DFT results

With GGA-PBE, we obtain for Tl2ZnI4 (space group P21) a cell volume (Z = 2) of 640.6 Å³ and a volume per atom of 45.76 Å³.
Calculations on orthorhombic W<sub>2</sub>MoS<sub>9</sub> (space group Cmmm) with GGA-PBE yield a cell volume V of 673.0 Å³ and a number of formula units Z of 2.
With HSE06, we obtain for orthorhombic La<sub>5</sub>P<sub>3</sub>Te (space group Cmcm) a volume of the conventional unit cell (36 atoms) of 1088 Å³.
Calculations on monoclinic GaTeBr (space group P2<sub>1</sub>/c) with GGA-PBE yield a volume of the conventional unit cell (Z = 4) of 443.3 Å³.
With SG4, we obtain for gray tin (Sn) a volume of the conventional unit cell of 278.3 Å³ and a number of atoms in the cell of 8.
With GGA-PBEsol, we obtain for cubic TiWMn<sub>4</sub> (space group F-43m) a cell volume of 289.4 Å³ and a number of atoms in the cell of 24.
With PET-OMAD-S (machine-learned potential), we obtain for HfZrN2 (space group P4/mmm) a unit cell volume of 46.26 Å³ and a number of atoms in the cell of 4.
With r²SCAN, we obtain for HfNbSnB (space group P-6m2) a conventional cell volume (Z = 2) of 138.8 Å³ and a volume per atom of 17.35 Å³.
Calculations on rhombohedral SrIr<sub>2</sub>PdGa<sub>4</sub> (space group R-3m) with r²SCAN yield a unit cell volume (hexagonal axes) of 434.2 Å³ and a number of formula units Z of 3.
Calculations on cubic NiCu<sub>2</sub> (space group Fm-3m) with GGA-PBEsol yield a unit cell volume (Z = 4) of 156.4 Å³.
Calculations on CuAu-I-type GaSb<sub>0.5</sub>As<sub>0.5</sub> with GGA-PBE yield a unit cell volume of 107.2 Å³ and a number of atoms in the cell of 4.
Calculations on orthorhombic Nb<sub>6</sub>MgPd<sub>3</sub> (space group Amm2) with r²SCAN yield a conventional cell volume (Z = 2) of 341.8 Å³ and a volume per atom of 17.09 Å³.
Calculations on monoclinic Ag<sub>3</sub>Pt<sub>2</sub>Cu<sub>3</sub> (space group C2/m) with r²SCAN yield a volume of the unit cell of 236.5 Å³, a number of formula units Z of 2 and a volume per atom of 14.78 Å³.
Calculations on tetragonal Al<sub>3</sub>B<sub>2</sub>Sb<sub>5</sub> (space group I-4m2) with r²SCAN yield a unit cell volume of 494.1 Å³, a number of atoms in the cell of 20 and a volume per atom of 24.70 Å³.
With GGA-PBEsol, we obtain for orthorhombic SrSnO<sub>3</sub> (space group Cmcm) a unit-cell volume (Z = 4) of 263.2 Å³ and a volume per atom of 13.16 Å³.
Calculations on trigonal Sc<sub>2</sub>O<sub>2</sub>S (space group P-3m1) with r²SCAN yield a unit-cell volume (5 atoms) of 68.05 Å³ and a volume per atom of 13.61 Å³.